DFT results

Calculations on the BaZrO<sub>3</sub>–BaZr<sub>x</sub>Sn<sub>1−x</sub>O<sub>3</sub> (x = 0.25) heterointerface on BaZrO<sub>3</sub>(001) with a dielectric-dependent hybrid + spin-orbit coupling (remark: this method failed a lab check: barrier for electrons) yield an electron barrier from the first layer into the second of -0.878 eV.

Calculations on the GaAs–In<sub>0.0625</sub>Ga<sub>0.9375</sub>As<sub>0.75</sub>P<sub>0.25</sub> heterointerface on GaAs(001) with HSE06 + spin-orbit coupling yield an electron barrier from the first layer into the second of 0.051 eV, a hole barrier from the first layer into the second of 0.075 eV, a calculated first layer's gap of 1.304 eV and a calculated second layer's gap of 1.430 eV.

Calculations on the In<sub>x</sub>Al<sub>1−x</sub>As (x = 0.375)–AlAs<sub>1−x</sub>Sb<sub>x</sub> (x = 0.5) heterointerface on InP(110) with HSE06 + spin-orbit coupling yield an electron barrier from the first layer into the second of 0.236 eV, a hole barrier from the first layer into the second of -0.274 eV, a calculated first layer's gap of 1.559 eV and a calculated second layer's gap of 1.520 eV.

With HSE06 + spin-orbit coupling, we obtain for the In<sub>0.0625</sub>Al<sub>0.125</sub>Ga<sub>0.8125</sub>As<sub>0.875</sub>Sb<sub>0.125</sub>–GaAs heterointerface on GaAs(001) an electron barrier from the first layer into the second of -0.0126 eV, a hole barrier from the first layer into the second of 0.176 eV, a calculated first layer's gap of 1.14 eV and a calculated second layer's gap of 1.30 eV.

With HSE06 + spin-orbit coupling, we obtain for the InP–In<sub>0.8125</sub>Ga<sub>0.1875</sub>As<sub>0.5</sub>P<sub>0.5</sub> heterointerface on InP(001) an electron barrier from the first layer into the second of -0.184 eV, a hole barrier from the first layer into the second of -0.262 eV, a calculated first layer's gap of 1.384 eV and a calculated second layer's gap of 0.938 eV.

With HSE06 + spin-orbit coupling, we obtain for Al0.25Ga0.75As0.3125P0.6875/In0.125Al0.875P on AlAs0.125P0.875(001) an electron barrier from the first layer into the second of -0.410 eV, a hole barrier from the first layer into the second of 0.538 eV, a calculated first layer's gap of 2.055 eV and a calculated second layer's gap of 2.184 eV.

Calculations on Al0.9375Ga0.0625As0.0625P0.9375/Al0.75Ga0.25As0.125P0.875 on AlAs0.0625P0.9375(001) with HSE06 + spin-orbit coupling yield an electron barrier from the first layer into the second of 0.126 eV, a hole barrier from the first layer into the second of -0.170 eV, a calculated first layer's gap of 2.206 eV and a calculated second layer's gap of 2.162 eV.

Calculations on Hg0.6875Cd0.3125S0.0625Se0.9375/Zn0.25Cd0.75Se0.875Te0.125 on CdSe0.6875Te0.3125(001) with HSE06 + spin-orbit coupling yield an electron barrier from the first layer into the second of 0.901 eV, a hole barrier from the first layer into the second of 0.174 eV, a calculated first layer's gap of 0.159 eV and a calculated second layer's gap of 1.234 eV.

With HSE06 + spin-orbit coupling, we obtain for the AlSb–In<sub>0.4375</sub>Ga<sub>0.5625</sub>As<sub>0.0625</sub>Sb<sub>0.9375</sub> heterointerface on GaSb(001) an electron barrier from the first layer into the second of -0.639 eV, a hole barrier from the first layer into the second of -0.523 eV, a calculated first layer's gap of 1.456 eV and a calculated second layer's gap of 0.294 eV.

With HSE06 + spin-orbit coupling, we obtain for the AlAs–AlAs<sub>1−x</sub>P<sub>x</sub> (x = 0.625) heterointerface on GaAs(001) an electron barrier from the first layer into the second of -0.279 eV, a hole barrier from the first layer into the second of 0.203 eV, a calculated first layer's gap of 1.971 eV and a calculated second layer's gap of 1.895 eV.

Calculations on the Al<sub>x</sub>Ga<sub>1−x</sub>Sb (x = 0.625)–Zn<sub>x</sub>Cd<sub>1−x</sub>Te (x = 0.9375) heterointerface on Al<sub>0.0625</sub>Ga<sub>0.9375</sub>Sb(110) with HSE06 + spin-orbit coupling (remark: this method failed a lab check: barrier for electrons) yield an electron barrier from the first layer into the second of 0.063 eV.

Calculations on the AlSb–Al<sub>0.4375</sub>Ga<sub>0.5625</sub>As<sub>0.0625</sub>Sb<sub>0.9375</sub> heterointerface on GaSb(001) with HSE06 + spin-orbit coupling yield an electron barrier from the first layer into the second of -0.133 eV, a hole barrier from the first layer into the second of -0.214 eV, a calculated first layer's gap of 1.456 eV and a calculated second layer's gap of 1.109 eV.

With HSE06 + spin-orbit coupling, we obtain for the In<sub>0.1875</sub>Al<sub>0.8125</sub>As<sub>0.625</sub>Sb<sub>0.375</sub>–InP heterointerface on InP(001) an electron barrier from the first layer into the second of -0.696 eV, a hole barrier from the first layer into the second of 0.494 eV, a calculated first layer's gap of 1.586 eV and a calculated second layer's gap of 1.384 eV.

With HSE06 + spin-orbit coupling, we obtain for the Al<sub>x</sub>Ga<sub>1−x</sub>N (x = 0.1875)–Al<sub>x</sub>Ga<sub>1−x</sub>N (x = 0.0625) heterointerface on GaN(0001) an electron barrier from the first layer into the second of -0.131 eV, a calculated first layer's gap of 3.572 eV and a calculated second layer's gap of 3.346 eV.

With HSE06 + spin-orbit coupling, we obtain for Si/Si0.625Ge0.375 on Si0.75Ge0.25(001) an electron barrier from the first layer into the second of 0.284 eV, a hole barrier from the first layer into the second of -0.269 eV, a calculated first layer's gap of 0.961 eV and a calculated second layer's gap of 0.976 eV.

Calculations on the La<sub>x</sub>Y<sub>1−x</sub>AlO<sub>3</sub> (x = 0.5)–AgTa<sub>x</sub>Sb<sub>1−x</sub>O<sub>3</sub> (x = 0.25) heterointerface on La<sub>0.5</sub>Y<sub>0.5</sub>Al<sub>0.25</sub>Ga<sub>0.75</sub>O<sub>3</sub>(001) with a dielectric-dependent hybrid + spin-orbit coupling (remark: this method failed a lab check: barrier for electrons) yield an electron barrier from the first layer into the second of -3.629 eV.

With HSE06 + spin-orbit coupling, we obtain for the Si<sub>1−x</sub>Ge<sub>x</sub> (x = 0.15625)–Si<sub>1−x</sub>Ge<sub>x</sub> (x = 0.40625) heterointerface on Si(001) an electron barrier from the first layer into the second of 0.094 eV, a hole barrier from the first layer into the second of -0.264 eV, a calculated first layer's gap of 1.001 eV and a calculated second layer's gap of 0.831 eV.

With HSE06 + spin-orbit coupling, we obtain for the Zn<sub>0.875</sub>Cd<sub>0.125</sub>S<sub>0.3125</sub>Se<sub>0.6875</sub>–Zn<sub>0.375</sub>Cd<sub>0.5</sub>Mg<sub>0.125</sub>S heterointerface on GaAs(001) an electron barrier from the first layer into the second of -0.265 eV, a hole barrier from the first layer into the second of 0.654 eV, a calculated first layer's gap of 2.325 eV and a calculated second layer's gap of 2.714 eV.

With HSE06 + spin-orbit coupling, we obtain for the Zn<sub>x</sub>Cd<sub>1−x</sub>Se (x = 0.25)–Zn<sub>0.1875</sub>Cd<sub>0.125</sub>Mg<sub>0.6875</sub>Se heterointerface on InP(001) an electron barrier from the first layer into the second of 0.789 eV, a hole barrier from the first layer into the second of 0.610 eV, a calculated first layer's gap of 1.51 eV and a calculated second layer's gap of 2.90 eV.

Calculations on the KTaO<sub>3</sub>–YIn<sub>x</sub>Lu<sub>1−x</sub>O<sub>3</sub> (x = 0.75) heterointerface on Ba<sub>0.5</sub>Pb<sub>0.5</sub>TiO<sub>3</sub>(001) with a dielectric-dependent hybrid + spin-orbit coupling (remark: this method failed a lab check: barrier for electrons) yield an electron barrier from the first layer into the second of 1.686 eV.

With HSE06 + spin-orbit coupling, we obtain for the Al<sub>x</sub>Ga<sub>1−x</sub>N (x = 0.1875)–AlN heterointerface on Al<sub>0.5625</sub>Ga<sub>0.4375</sub>N(0001) an electron barrier from the first layer into the second of 1.17 eV, a calculated first layer's gap of 3.66 eV and a calculated second layer's gap of 5.39 eV.

Calculations on the MgSe<sub>1−x</sub>Te<sub>x</sub> (x = 0.125)–CdSe heterointerface on Hg<sub>0.4375</sub>Cd<sub>0.5625</sub>Se(110) with HSE06 + spin-orbit coupling yield an electron barrier from the first layer into the second of -1.138 eV, a hole barrier from the first layer into the second of -0.312 eV, a calculated first layer's gap of 2.819 eV and a calculated second layer's gap of 1.368 eV.

With a dielectric-dependent hybrid + spin-orbit coupling, we obtain for the PbHfO<sub>3</sub>–Ca<sub>0.5</sub>Pb<sub>0.5</sub>Zr<sub>0.75</sub>Hf<sub>0.25</sub>O<sub>3</sub> heterointerface on PrScO<sub>3</sub>(001) (remark: this method failed a lab check: barrier for electrons) an electron barrier from the first layer into the second of 1.222 eV.

With HSE06 + spin-orbit coupling, we obtain for the Si<sub>1−x</sub>Ge<sub>x</sub> (x = 0.96875)–Si<sub>1−x</sub>Ge<sub>x</sub> (x = 0.625) heterointerface on Si<sub>0.03125</sub>Ge<sub>0.96875</sub>(001) an electron barrier from the first layer into the second of -0.210 eV, a hole barrier from the first layer into the second of 0.203 eV, a calculated first layer's gap of 0.746 eV and a calculated second layer's gap of 0.740 eV.